Crystal & Functional & Remark & Magnetocrystalline anisotropy per atom (positive favours an easy axis over an easy plane) [meV atom⁻¹] & Volumetric magnetocrystalline anisotropy K$_{mc}$ (positive for easy axis, negative for easy plane) [MJ/m³] & Atomic orbital magnetic moment (most magnetic element) [Bohr magnetons] \\
\hline
cubic Laves phase ZrMn$_2$ & LDA & doubtful & 0.000 & 0.000 & -0.002 \\